First-principles data

## NaHf3S6 in P-3m1
r2SCAN+rVV10 results
volume of the unit cell (Z = 1): 210.8 Å³

## Ag6SnSb in P4/mmm
DFT (r2SCAN) results
unit cell volume (Z = 1): 152.5 Å³

## CsAl2SbTe2 in P-4m2
r2SCAN+rVV10 results
unit cell volume: 203.5 Å³
number of formula units Z: 1

## LaScGe3 in P63/mmc
DFT (r2SCAN) results
unit cell volume (10 atoms): 222.9 Å³
volume per atom: 22.29 Å³

## LiSrHfNbO6 in F-43m
hybrid DFT (HSE06) results
volume of the unit cell: 517.1 Å³
number of formula units Z: 4

## BaSrCd2Zn2 in P-3m1
WC results
volume of the conventional unit cell: 163.9 Å³
number of atoms in the cell: 6

## Al3InP2AsSb in Pm
PET-OMat-S+D3(BJ) (machine-learned potential) results
cell volume: 193.6 Å³
number of atoms in the cell: 8
volume per atom: 24.20 Å³

## WMo2 in Fmmm
PET-MAD-S 1.6 (machine-learned potential) results
unit-cell volume: 190.5 Å³
number of atoms in the cell: 12

## Sn8Se5S3 in P1
r2SCAN+rVV10 results
unit cell volume (16 atoms): 421.3 Å³
volume per atom: 26.33 Å³

## NASICON-type silver zirconium phosphate
r2SCAN+rVV10 results
cell volume V (hexagonal axes, Z = 6): 1543 Å³

## HfIrSb in P-42m
HSE12s+SOC results
conventional cell volume (Z = 4): 252.8 Å³
volume per atom: 21.07 Å³

## Sr2MnO4 in P21/c
r2SCAN+U results
unit-cell volume (28 atoms): 414.7 Å³

## RbKCu2H4 in F-43m
DFT-LDA results
unit cell volume: 417.1 Å³
number of atoms in the cell: 32

## BaSrTi2Si2O10 in Pc
DFT (r2SCAN) results
volume of the conventional unit cell: 404.8 Å³
number of atoms in the cell: 32

## Sr2AgPBr2 in R-3m
r2SCAN+rVV10 results
cell volume (hexagonal axes, 36 atoms): 1054 Å³
volume per atom: 29.27 Å³

## MgCu5O6 in Cm
MACE-MPA-0 (machine-learned potential) results
unit cell volume: 281.4 Å³
number of atoms in the cell: 24
volume per atom: 11.72 Å³